First-principles data

A Hᵢ center in In₃AsP₂ (Cc, no. 9) was studied in DD-RSH-CAM, where its E(+/0) - E_VBM equals 1.12 eV and its E_CBM - E(+/0) equals 0.00 eV.
Within HSE, B_Si–Hf_Si in beta-Si₃N₄ (P6₃/m, no. 176) (remark: some electrons of B_Si–Hf_Si(-2) may be the host's own) is found to have an E(-/2-) - E_VBM of 5.16 eV and an E_CBM - E(-/2-) of 0.61 eV.
O vacancy in thortveitite (Sc2Si2O7) (C2/m) (site 2c at 0 0 0.5) was studied in DD-RSH-CAM (remark: further charges may be stable), where its E(2+/0) - E_VBM equals 5.39 eV and its E_CBM - E(2+/0) equals 3.32 eV.
A Hᵢ center in α-Li₃AlF₆ was studied in r2SCAN with HSE06 band edges, where its E(+/-) - E_VBM equals 6.72 eV and its E_CBM - E(+/-) equals 3.98 eV.
A Hᵢ center in K₂Pb(OH)₆ (R-3, no. 148) was studied in DD-RSH-CAM, where its E(+/-) - E_VBM equals 4.64 eV and its E_CBM - E(+/-) equals 1.33 eV.
A Hᵢ center in La₂O₂Se (P-3m1, no. 164) was studied in HSE, where its E(+/-) - E_VBM equals 1.78 eV and its E_CBM - E(+/-) equals 1.60 eV.
A Sr_Ag center in Rb₂Ag₄S₃ (C2/m, no. 12) (Wyck. 4i, x/a = 0.48, y/b = 0, z/c = 0.87) was studied in HSE, where its E(+/0) - E_VBM equals 0.92 eV and its E_CBM - E(+/0) equals 0.02 eV.
La on Ba's site in BaAu2SnS4 (C2221) was studied in DD-RSH-CAM, where its E(+/-) - E_VBM equals 1.54 eV and its E_CBM - E(+/-) equals 0.28 eV.